tetragonal Al2Cu2NiPtTi2 [#115] | SG4 | cell volume V (Z = 1): 107.7 Å³
cubic CdNY3 [#221] | HSEsol | unit-cell volume (Z = 1): 109.4 Å³ | volume per atom: 21.87 Å³
Mn2RhIn [F-43m] | r2SCAN meta-GGA (remark: not the ground state) | cell volume V (16 atoms): 253.7 Å³
rhombohedral Al4C3 [R-3m] | DFT (PBEsol) | unit cell volume (hexagonal axes): 241.2 Å³ | number of formula units Z: 3
tetragonal silver aluminum sulfide (AgAlS2) [#115] | MACE-MPA-0+D3(BJ) (machine-learned potential) | cell volume V: 82.99 Å³ | number of formula units Z: 1 | volume per atom: 20.75 Å³
tetragonal bismuth oxyselenide (Bi2O2Se) [#139] | DFT (PBEsol) | cell volume V (10 atoms): 182.2 Å³ | volume per atom: 18.22 Å³
L21 Co2FeIn | HSE06 hybrid DFT | unit cell volume: 227.7 Å³ | number of formula units Z: 4 | volume per atom: 14.23 Å³
K2CeF6 [P-3m1] | r2SCAN meta-GGA | unit cell volume: 151.6 Å³ | number of formula units Z: 1
orthorhombic Ge2Ni4SiSnTi3 [#44] | DFT (PBEsol) | cell volume V (22 atoms): 308.6 Å³
trigonal C2Ge2Si3Zr [#156] | DFT-LDA | unit cell volume: 118.7 Å³ | number of atoms in the cell: 8
trigonal Ge5Si3 [#156] | SevenNet-0 (machine-learned potential) | volume of the conventional unit cell (16 atoms): 356.7 Å³ | volume per atom: 22.29 Å³
BaAuZn2 [R-3m] | HISS+SOC | cell volume V (hexagonal axes, Z = 3): 306.5 Å³